Simulation summary

Pt6CuSn in P4/mmm was studied in DFT-r2SCAN, where its total DOS at the Fermi energy calculated with SOC equals 1.00 per eV per atom.
Within r2SCAN+U, NiIrO4 in I41md is found to have a total DOS at the Fermi energy calculated with SOC of 0.37 per eV per atom.
Sc4SbSe2S in P2/m was studied in DFT-r2SCAN, where its total DOS at the Fermi energy calculated with SOC equals 0.50 per eV per atom.
Sr2Pt4Sn3As in P-4m2 was studied in DFT-r2SCAN, where its total DOS at the Fermi energy calculated with SOC equals 0.44 per eV per atom.
Within DFT-r2SCAN, ZnPt2O6 in P-31m is found to have a total DOS at the Fermi energy calculated with SOC of 0.45 per eV per atom and a cohesive energy including spin-orbit coupling of 3.90 eV per atom.
Within DFT-r2SCAN, La2MnAu3Ge4 in P-4m2 is found to have a total DOS at the Fermi energy calculated with SOC of 0.28 per eV per atom.
Within DFT-r2SCAN, Ti5Nb5Sb6 in Amm2 is found to have a total DOS at the Fermi energy calculated with SOC of 0.57 per eV per atom.
Y6Ge3TeSe2 in C2/m was studied in r2SCAN+rVV10, where its total DOS at the Fermi energy calculated with SOC equals 0.13 per eV per atom.